DFT results

According to r²SCAN+D3, Ba(N3)2 (P21/m) has an energy of formation of -0.28 eV per atom. In the lab, it shows a formation enthalpy of -22.3 kJ/mol (monoclinic, 298 K). According to r²SCAN+rVV10 shifted to the HSE06 gap, monoclinic KBiCuCl$_6$ (No. 5) has a refractive index at 589 nm (at 34° from c) of 1.82, a refractive index at 589 nm (at 39° from a) of 1.94 and a refractive index at 589 nm (along b) of 1.95. According to DFT (r2SCAN), a (110)-oriented tetragonal Fe$_2$CoAl$_4$ surface (No. 139) has an adsorption energy of whole NH3 in r2SCAN of -0.63 eV. According to r²SCAN+rVV10, triclinic Sn$_2$NbSiS$_6$ (No. 1) has a volume of 23.6 Å³ per atom. At the r²SCAN+rVV10 level, monoclinic Th$_4$GeAsS$_2$ (No. 10) shows a states at Fermi level with spin-orbit coupling of 0.58 per eV per atom. According to DFT (r2SCAN), orthorhombic HfCuB (No. 63) has a bulk modulus of 187 GPa. At the r²SCAN+rVV10 level, lanthanum monoselenide (100) with a V$_3$S(110) overlayer shows a work of separation of 1.84 J/m², a shortest distance across of 2.49 Å and a contact potential of 1.17 eV. According to DFT (r2SCAN), the (10-10) surface of Y2O2(CN2) (P63/mmc) (ending in half a plane of CN2 over YO, from the bulk band edges) has a surface ionization energy of 6.11 eV.